Calculated properties

HSE06 run on Pb2ScBiO6 [Fm-3m] finished: volume of the conventional unit cell (40 atoms) = 563.6 Å³
PBEsol run on Ge₂SnN₄ [Pm] finished: volume of the conventional unit cell = 190.2 Å³, number of formula units Z = 2
MACE-MPA-0 (machine-learned potential) run on niningerite (MgS) finished: volume of the conventional unit cell = 141.8 Å³, number of formula units Z = 4
PBE run on ordered Al₀.₅Sc₀.₅N [C2/m] finished: volume of the conventional unit cell = 162.1 Å³, number of atoms in the cell = 16
r2SCAN+rVV10 run on WHfTe4 [Cm] finished: volume of the conventional unit cell = 325.2 Å³, number of atoms in the cell = 12
r2SCAN run on ZrNi₂P₂ [I4/mmm] finished: volume of the conventional unit cell (10 atoms) = 129.0 Å³
r2SCAN+U run on Ag₃CuO₂ [R3̄m] finished: volume of the conventional unit cell (hexagonal axes) = 298.4 Å³, number of formula units Z = 3
r2SCAN run on Ba₅Ni₂ [C2/c] finished: volume of the conventional unit cell (Z = 4) = 1151 Å³
r2SCAN run on Ba6PdCu [P-31c] finished: volume of the conventional unit cell = 828.6 Å³, number of formula units Z = 2
SevenNet-0 (machine-learned potential) run on CsAlC2S3O3 [P1] finished: volume of the conventional unit cell = 199.2 Å³, number of formula units Z = 1, volume per atom = 19.92 Å³
PBEsol run on NbMn₄Mo₅ [P4/mmm] finished: volume of the conventional unit cell = 137.3 Å³, number of formula units Z = 1
r2SCAN+rVV10 run on Ra₂PdO₃ [Immm] finished: volume of the conventional unit cell = 223.0 Å³, number of formula units Z = 2
PET-MAD-S 1.6+D3(BJ) (machine-learned potential) run on fluorite-type SrF₂ finished: volume of the conventional unit cell = 192.7 Å³, number of atoms in the cell = 12
r2SCAN run on AlB₂P₂As [Imm2] finished: volume of the conventional unit cell (12 atoms) = 180.1 Å³
LDA run on Cd₃S₂Se [I4/mmm] finished: volume of the conventional unit cell (12 atoms) = 240.5 Å³, volume per atom = 20.04 Å³
r2SCAN run on Ba3SrN2F2 [R3m] finished: volume of the conventional unit cell (hexagonal axes, 24 atoms) = 524.6 Å³, volume per atom = 21.86 Å³
r2SCAN+D3(BJ) run on AsNS₂F₆ [C2/m] finished: volume of the conventional unit cell = 309.0 Å³, number of formula units Z = 2
rev-vdW-DF2 run on SbGa₃Se₆ [P2₁/m] finished: volume of the conventional unit cell = 501.8 Å³, number of formula units Z = 2, volume per atom = 25.09 Å³
r2SCAN run on LiPuSe2 [R-3m] finished: volume of the conventional unit cell (hexagonal axes) = 293.9 Å³, number of atoms in the cell = 12, volume per atom = 24.49 Å³
LDA run on InPO₃ [R3m] finished: volume of the conventional unit cell (hexagonal axes, Z = 3) = 170.7 Å³
r2SCAN run on In₂Al₅P₃As₄ [R3m] finished: volume of the conventional unit cell (hexagonal axes) = 978.2 Å³, number of formula units Z = 3
HSE06 run on BaAsP₂ [P1̄] finished: volume of the conventional unit cell = 206.2 Å³, number of atoms in the cell = 8, volume per atom = 25.77 Å³
r2SCAN run on Na₃CuO₂ [Ibam] finished: volume of the conventional unit cell = 320.2 Å³, number of formula units Z = 4
r2SCAN+D3(BJ) run on VSnTaS₆ [Cm] finished: volume of the conventional unit cell (Z = 2) = 371.0 Å³